Task: estimate the r2SCAN meta-GGA result for CsBa₂Cr₂H₁₁ (space group I4/mmm, no. 139).
Answer: ΔE_hull 0.0 meV per atom, cohesive energy per atom 2.73 eV atom⁻¹ and ρ_calc 3.46 g/cm3

Q: What does r2SCAN meta-GGA give for Sr₈RuRh₃ (space group Pm3̄m, no. 221)?
A: The softest optical mode frequency at q = 0 (negative if unstable) is -44.96 cm-1.

Q: What does DFT (PBEsol) give for YScTl₂Se₄ (space group P1, no. 1)?
A: The volume per atom is 26.3 Å3/atom.

Q: What does r²SCAN shifted to the HSE06 gap give for TlIn₂AlF₆ (space group P1̄, no. 2)?
A: The optical absorption edge at 1 μm⁻¹ (direct transitions only) is 3.18 eV, the calculated blueshift of the absorption onset from the bandgap is 0.32 eV, the optical absorption edge at 10 μm⁻¹ (direct transitions only) is 3.25 eV, the coefficient of direct absorption for 589 nm light is 0.00 per μm and the ideal PCE at 0.5 μm absorber thickness (direct transitions only) is 2.6 %.

Q: What does r2SCAN meta-GGA give for TaWCo₆ (space group P6̄m2, no. 187)?
A: The volume per atom is 11.7 Å3/atom.

Q: What does r2SCAN meta-GGA give for Sr₃YO₄ (space group Pm3̄m, no. 221)?
A: The absolute reflectance anisotropy between polarizations at 555 nm is 0 points.

Q: What does r²SCAN+rVV10 give for non-crystalline SiZrOxNy (Si:Zr = 88:12, O:N = 54:46) (remark: a learned potential made the glass)?
A: The phonon heat capacity Cv(500 K) in the harmonic approximation is 0.858 J g⁻¹ K⁻¹ and the phonon heat capacity Cv(600 K) in the harmonic approximation is 0.916 J g⁻¹ K⁻¹.

Q: What does r2SCAN meta-GGA give for SrNiSi₃ (space group I4mm, no. 107)?
A: The ρ_calc is 4.50 g/cm3, the energy relative to competing phases is 15 meV per atom, the cohesive energy per atom is 4.54 eV atom⁻¹ and the electronic density of states at the Fermi level N(EF) is 0.31 per eV per atom.

Task: estimate the DFT (PBEsol) result for Cr₂MoVN₄ (space group P6̄m2, no. 187) (-2.25% biaxial strain parallel to (0001), zero out-of-plane strain).
Answer: N(E) within ~0.2 eV of EF 0.467 states/eV per atom, strain-induced change in total energy 24.38 meV per atom and half-trace of the in-plane stress tensor (compression negative) -21.06 GPa

Task: estimate the r²SCAN+U result for Sr₃Co₂WO₉ (space group C2/m, no. 12).
Answer: hole effective mass perpendicular to the bc plane 0.51 m_e, effective mass of holes in the c direction 3.5 m_e and hole effective mass along b 5.9 m_e

Q: What does r²SCAN + spin-orbit coupling give for BaNb₂O₄ (space group Pbcm, no. 57) (remark: The undoped crystal's own electrons and holes change the coefficient by 10 μV/K or more up to 10¹⁸ per cm³ at 900 K, and the second set's often at heavier doping and lower temperature too. Those values hang on the gap, and on giving electrons and holes the same relaxation time. r2SCAN usually makes a gap too narrow)?
A: The number density of carriers of each sign without doping at 600 K is 1.3e+16 per cm³ and the number density of carriers of each sign without doping at 900 K is 5.3e+17 per cm³.

Q: What does r²SCAN+rVV10 and r²SCAN give for Sr₂ZnSb₂ (space group Cmc2₁, no. 36)?
A: The electron Fröhlich coupling constant is 0.603, the e⁻ polaron binding energy is 12 meV, the electron polaron mass is 0.33 m_e, the Fröhlich polaron coupling constant for holes is 0.574, the hole polaron binding energy is 11 meV and the polaron-renormalised hole mass is 0.31 m_e.

Task: estimate the r2SCAN meta-GGA result for La₃CoGa₃Ge₂ (space group P6̄2m, no. 189).
Answer: ħω_p (intraband, unscreened) 2.52 eV, lowest bare plasma energy over all polarisations 2.27 eV, lowest plasmon frequency 13.88 eV, absorptance averaged over the solar spectrum in the opaque limit 46 %, visible light transmittance of a 10 nm film 16 % and width of the hyperbolic frequency range 0.00 eV

Task: estimate the r2SCAN meta-GGA result for K₃BiO₃ (space group I4̄3m, no. 217).
Answer: one-dimensional r.m.s. amplitude of vibration of potassium atoms at 0 K 0.061 Å, one-dimensional r.m.s. amplitude of vibration of bismuth atoms at 0 K 0.038 Å and one-dimensional r.m.s. amplitude of vibration of oxygen atoms at 0 K 0.067 Å

Q: What does PBEsol + spin-orbit coupling give for rock-salt LaSb (space group Fm-3m)?
A: The electrical resistivity at 300 K is 44.0 μΩ·cm.

Q: What does DFT (PBEsol) give for Sc₂Cu₂C (space group R3̄m, no. 166) (remark: without LO-TO splitting)?
A: The ω_max(Γ) is 494 cm-1.